Computed values

- Ni9InSn2 (space group P4/mmm): r2SCAN total spin moment (SOC included) 1.42 μB per formula unit
- CsRb2Np3S8 (space group R3m): r2SCAN+rVV10 total spin moment (SOC included) 2.86 μB per formula unit
- Hf3Co2Pd2As4 (space group Pm): r2SCAN total spin moment (SOC included) 1.48 μB per formula unit
- Ba2CuIO6 (space group I4/mmm): r2SCAN total spin moment (SOC included) 0.14 μB per formula unit
- HfV6Sn4 (space group R-3m): r2SCAN total spin moment (SOC included) 0.37 μB per formula unit